RbLiZnO2 (space group C2/m); SevenNet-0 (machine-learned potential); cell volume V (20 atoms) 290.0 Å³